DFT-r2SCAN run on Sr7Hf(BO3)6 in R-3 finished: strongest infrared line wavenumber = 1155 cm-1, intensity of the strongest infrared line = 6701 km/mol, total infrared intensity = 24577 km/mol, highest polar LO phonon frequency = 1390 cm-1
DFT-r2SCAN run on CuAlGeS4 in I-4, T = 600 K finished: phonon thermal conductivity along the a axis = 3.8 W/m·K, lattice thermal conductivity along the b axis = 3.8 W/m·K, κ_ph ∥ c = 5.0 W/m·K
r2SCAN+rVV10 run on MgIn2SnAs4 (101) surface in I-42m, top layer a half layer of Mg, then As, from the bulk band edges finished: conduction band minimum below the vacuum level = 4.37 eV
DFT-r2SCAN run on MgCdSSe (010) surface in Cm, 10.4 Å thick film finished: surface ionization energy = 6.33 eV
DFT-r2SCAN run on Cu2CdGeTe2S2 in C2 finished: Frohlich constant for electrons = 0.125, polaron binding energy for electrons = 3.2 meV, electron polaron mass = 0.089 m₀, hole polaron coupling constant (Froehlich alpha) = 0.275, stabilisation energy of the hole polaron = 6.9 meV, mean LO phonon frequency ω_LO = 25 meV
r2SCAN+rVV10 run on C5H7CdCl2N3O3 in P-1 finished: rigidity modulus = 7.5 GPa, Young's modulus = 19.9 GPa, transverse contraction ratio = 0.33, mass per unit volume = 2.39 g/cc, bulk modulus under hydrostatic loading = 17.2 GPa, A_U = 3.3
r2SCAN+rVV10 run on GdCl3·6H2O in P2/c finished: E_hull = 0.0 meV atom⁻¹, cohesive energy per atom = 3.83 eV per atom, mass per unit volume = 2.58 g/cc; vs lab value: density = 2.424 g/cm³ (273 K)
DFT-r2SCAN run on CaAu2GaGe in P4/nmm (remark: metallic, and in good metals electrons carry most of the heat) finished: bulk/shear modulus ratio = 3.68, longitudinal acoustic velocity = 3.54 km s⁻¹, shear wave velocity = 1.58 km s⁻¹, Debye velocity = 1.79 km s⁻¹, θ_D = 195 K, minimum lattice thermal conductivity κ_min = 0.50 W/m·K
DFT-r2SCAN run on Al5WO9 in P-3 (remark: the crystal is unstable) finished: energy released upon reaction with solid Ni = 0.85 eV per Ni atom
r2SCAN+D3(BJ) run on AuGaSSe in Cm finished: theoretical E_g = 0.00 eV
DFT-r2SCAN run on HfRuRhGa in F-43m finished: incompressibility = 216 GPa
r2SCAN+U run on SrCa7Mn7TiO21 in P1 finished: mean Sr Bader volume = 16.1 Å³, mean Ca Bader volume = 11.7 Å³, mean Mn Bader volume = 8.7 Å³, mean Ti Bader volume = 8.1 Å³, mean O Bader volume = 13.2 Å³
r2SCAN+rVV10 run on KNaCdSnS4 in I-4 finished: bulk/shear modulus ratio = 2.65, longitudinal acoustic velocity = 3.69 km s⁻¹, shear wave velocity = 1.85 km s⁻¹, Debye velocity = 2.07 km s⁻¹, θ_D = 208 K, minimum lattice thermal conductivity κ_min = 0.47 W/m·K
r2SCAN with independent particles and HSE06's gap, where absorption reaches 1 per μm run on K3B6O10Cl (KBOC) in R3m, using the r²SCAN-relaxed structure finished: theoretical opt. band gap = 7.02 eV
optB88-vdW run on Co4PtAl5 in P4/mmm finished: N(E) within ~0.2 eV of E_F = 0.355 states/eV per atom
DFT-r2SCAN run on Y3Cu2Si3 in Cmcm finished: D(E_F) = 0.57 per eV per atom